Calculated properties

r2SCAN shifted to the HSE06 gap run on BaNiScS3 (space group P-1, no. 2) finished: calculated onset energy in excess of the band gap Eg = 0.04 eV, photon energy at which the direct absorption coefficient reaches 10 μm⁻¹ = 1.67 eV, limiting efficiency of a 0.5-micrometre-thick solar cell based on the direct absorption spectrum = 32.0 %
r2SCAN's bands fitted to HSE06's (with spin-orbit coupling) run on silicon (Si), temperature: 600, bands: hse06, carriers: holes, doping: 19 finished: HSE06+SOC band gap of the bands used = 1.12 eV
r2SCAN run on Ca2LaTaN4 (space group Pmn2_1, no. 31) finished: Raman shift of the strongest line = 406 cm-1, percent area of the most intense Raman band = 16, Raman scattering efficiency S of the strongest mode = 210 ×10⁻⁹ per cm per sr, total Raman efficiency S_tot = 1300 ×10⁻⁹ per cm per sr, average high-frequency dielectric constant ε∞ = 5.38
r2SCAN run on MgCu2In2 (space group Pmmn) finished: 3d-projected electron count per Cu site in the occupied bands = 9.8, occupied Cu 3d band center relative to the Fermi level = -3.46 eV, 5s-projected electron count per In site in the occupied bands = 1.3, occupied In 5s band center relative to the Fermi level = -5.86 eV, 5p-projected electron count per In site in the occupied bands = 2.6, occupied In 5p band center relative to the Fermi level = -3.10 eV
rVV10 run on Nb2Mo2V3CrC4 (space group I4mm, no. 107) finished: N(E) within ~0.4 eV of EF = 0.615 states/eV per atom
r2SCAN+rVV10 run on alpha-MnTe (space group P63/mmc), at 300 K finished: lattice contribution to the thermal conductivity parallel to a = 1.8 W/m-K, lattice thermal conductivity along the b axis = 1.8 W/m-K, c-axis phonon thermal conductivity kph = 2.9 W/m-K; vs measured: thermal conductivity 0.013 W/(cm K), or 1.3 W/(m K) (298 K, stoichiometric)
r2SCAN run on AgNpO4 (space group Pbcm, no. 57) finished: E_f = -2.00 eV atom⁻¹
r2SCAN+rVV10 run on BaYAgSeS2 (space group Cmcm) finished: E_f = -1.86 eV atom⁻¹